Calculated properties

crystal  symmetry  functional  result
olivine-type Mg$_{2}$SnSe$_{4}$  -  r2SCAN+rVV10  density 4.59 g/cm³; energy above competing phases 11 meV/atom; cohesive energy 3.58 eV/atom
Ti3PtB4  Pmmm  DFT-PBE  density 7.66 g/cm³; energy above competing phases 34 meV/atom; cohesive energy 6.80 eV/atom; states at Fermi level 0.30 per eV per atom